Computed values

| Compound | Space group | Functional | Remark | Result |
|---|---|---|---|---|
| Li3Lu(BO3)2 | P21/c | DFT (r2SCAN) | - | E_hull 7 meV per atom; atomization energy per atom 6.00 eV/atom; calculated density 4.28 g cm⁻³ |
| Sm3NiAlS7 | P6_3, hexagonal | DFT (r2SCAN) | 4f levels left out | E_hull 0.0 meV per atom; calculated density 4.98 g cm⁻³; total magnetic moment without the 4f contribution 0.00 μB per formula unit |
| Tl2MnSnI6 | R3, rhombohedral | r²SCAN+U+rVV10 | - | E_hull 61 meV per atom; calculated density 5.58 g cm⁻³; formation energy E_f calculated with spin–orbit coupling (SOC) -0.601 eV/atom |
| LiInSnO4 | Imma, orthorhombic | DFT (r2SCAN) | - | E_hull 29 meV per atom; atomization energy per atom 4.57 eV/atom; calculated density 5.67 g cm⁻³; formation energy E_f calculated with spin–orbit coupling (SOC) -1.911 eV/atom |